Formula & Symmetry & measured & Method & Result \\
\hline
Rh3SiZr2 & R-3m & - & r2SCAN meta-GGA & ΔHf -0.9 eV atom⁻¹ \\
anti-rutile dititanium nitride & - & density 4.91 g/cm³ (X-ray density) & r2SCAN meta-GGA & calculated density 4.95 g/cm³; decomposition energy (negative if stable) -59 meV/atom; energy of cohesion 6.18 eV atom⁻¹; DOS at EF 0.45 per eV per atom \\